{"formula": "K2FeRuO6", "sg": "R3m", "xc": "hybrid DFT (HSE06)", "remark": "another spin order may be lower", "net magnetic moment [μB per formula unit]": 2.0}
{"formula": "BaMg2Ga2N4", "sg": "P4/m", "xc": "r²SCAN+rVV10", "net moment per formula unit [μB]": 0.00}
{"formula": "YIrB", "sg": "Pbca", "xc": "DFT (r2SCAN)", "magnetic moment [μB per formula unit]": 0.00}
{"formula": "KSnP", "sg": "P63mc", "xc": "r²SCAN+rVV10", "net magnetic moment [μB/formula unit]": 0.00}
{"formula": "Cu2Mn2O7", "sg": "Fdd2", "xc": "r²SCAN+U", "net moment [μB per formula unit]": 2.00}
{"formula": "LiTaIrIn", "sg": "F-43m", "xc": "DFT (r2SCAN)", "total magnetic moment [μB per formula unit]": 0.00}
{"formula": "CrMnSi4", "sg": "P6222", "xc": "DFT (r2SCAN)", "total spin moment per formula unit [μB]": 0.00}
{"formula": "fluorite PuO2", "xc": "DFT (r2SCAN)", "net magnetic moment [μB/formula unit]": 0.00}
{"formula": "PbMoF6", "sg": "R-3m", "xc": "DFT (LDA)", "remark": "another spin order may be lower", "total spin moment [μB per formula unit]": 2.0}
{"formula": "SrCaZn2O4", "sg": "P21/c", "xc": "DFT (r2SCAN)", "magnetic moment [μB per formula unit]": 0.00}
{"formula": "LiCrSiO4", "sg": "Pnma", "xc": "r²SCAN+U", "remark": "the magnetic order is undecided", "net magnetic moment per formula unit [μB]": 0.00}
{"formula": "V7Ga", "sg": "Im-3m", "xc": "DFT (r2SCAN)", "net magnetic moment [μB per formula unit]": 0.00}
{"formula": "Zn7Be24GeTe32", "sg": "R3m", "xc": "r²SCANh", "total magnetic moment [μB per formula unit]": 0.00}
{"formula": "RbPbCoCl5", "sg": "C2/c", "xc": "r²SCAN+U+rVV10", "net magnetic moment per formula unit [μB]": 0.00}
{"formula": "CsY(CO3)2", "sg": "R-3m", "xc": "hybrid DFT (HSE06)", "magnetic moment [μB/formula unit]": 0.00}
{"formula": "TlPt3O6", "sg": "Cmmm", "xc": "DFT (PBEsol)", "magnetic moment [μB/formula unit]": 0.00}
{"formula": "RuCu4Zn2", "sg": "R-3m", "xc": "DFT (r2SCAN)", "total spin moment per formula unit [μB]": 0.00}
{"formula": "Ti2Au3", "sg": "Cmcm", "xc": "DFT (PBEsol)", "remark": "another spin order may be lower", "net magnetic moment per formula unit [μB]": 1.34}
{"formula": "MnI2", "sg": "Pnma", "xc": "r²SCAN+U+rVV10", "magnetic moment per formula unit [μB]": 0.00}
{"formula": "InGePN4", "sg": "I-4", "xc": "DFT (r2SCAN)", "magnetic moment [μB per formula unit]": 0.00}
{"formula": "CuPo", "sg": "P-3m1", "xc": "DFT (r2SCAN)", "total magnetic moment [μB per formula unit]": 0.00}
{"formula": "TiOF", "sg": "P21/c", "xc": "DFT (PBEsol)", "total spin moment [μB/formula unit]": 0.00}
{"formula": "MnTiCl5", "sg": "C2/m", "xc": "r²SCAN+U", "net moment [μB/formula unit]": 0.00}
{"formula": "CrFe2PtPd2", "sg": "C2/m", "xc": "DFT (PBEsol)", "remark": "another spin order may be lower", "total magnetic moment [μB/formula unit]": 9.01}